rev-vdW-DF2 run on GaBiS [C2/m, No. 12] finished: volume = 27.0 Å³/atom
PBEsol+DMFT at 600 K with U = 7.6 eV and a fixed double counting run on TiMo2Fe2Ru4Zn2Sb [I4/mmm, No. 139], u: 7.6, double counting: fixed, bands: pbesol, kelvin: 600 finished: proportion of states on the magnetic ions at the poorer edge of the DMFT band gap, defined as 0 if the gap is absent or set by a broad band = 0.00 %
r2SCAN+U run on K2Sr2NpO6 [C2/m] finished: energy above the convex hull = 25 meV atom⁻¹, crystal density = 4.66 g/cm^3
DFT-r2SCAN run on TiPdZn6 [Amm2, No. 38] (remark: metallic, and in good metals electrons carry most of the heat) finished: B/G = 2.90, longitudinal elastic wave velocity (vl) = 4.58 km s⁻¹, transverse wave speed cT = 2.23 km s⁻¹, average speed of sound = 2.50 km s⁻¹, characteristic Debye temperature Θ = 306 K, κL,min = 0.85 W/m-K
r2SCAN+rVV10 run on HfSiO4(110) on a BaS(100) substrate finished: separation work = 0.375 J m⁻², minimum interfacial distance = 2.84 Å, interfacial dipole shift = 0.369 eV
r2SCAN+rVV10 run on Cs2UO2Cl4 [C2/m], at 300 K finished: median heat-carrier speed = 1.3 km s⁻¹
DFT-r2SCAN run on tetragonal Mg2TiO4, neutral vacant Ti site (Va_Ti), Ti-rich finished: net moment change = 0.0 Bohr magnetons
DFT-r2SCAN run on LiCaN [Pnma, No. 62] finished: volume = 14.1 Å³/atom
DFT-r2SCAN run on ZnGeF4 [P21/c, No. 14] finished: magnetic moment per atom = 0.00 Bohr magnetons per atom
DFT-r2SCAN run on Hf2Ni2Pd [P4/mbm, No. 127] finished: computed Eg = 0.00 eV
DFT-r2SCAN run on VMoPt4 [Pmmm, No. 47] finished: worst-axis ρ0λ = 21.8 ×10⁻¹⁶ Ω m²
DFT-r2SCAN run on DyAuGe [P63mc, No. 186] finished: germanium electric field gradient (Vzz) = 3.71 ×10²¹ V/m², asymmetry parameter η of the Ge EFG tensor = 0.00, modulus of the germanium nuclear quadrupole coupling e²Qq/h = 17.6 MHz, highest nuclear quadrupole resonance frequency of germanium = 2.93 MHz